At the HSE06 hybrid DFT level, Al4NAs2Sb in I-4 shows a unit-cell volume of 322.1 Å³ and a number of atoms in the cell of 16. At the DFT (PBEsol) level, α-Al2ZnS4 shows a volume of the conventional unit cell of 992.3 Å³ and a number of atoms in the cell of 56. At the rMS-RPBEl level, Fe6GaAl in P4/mmm shows a cell volume (8 atoms) of 96.16 Å³. According to DFT (PBEsol), orthorhombic SnMgCSe in Aem2, no. 39 has a unit-cell volume (Z = 8) of 664.8 Å³.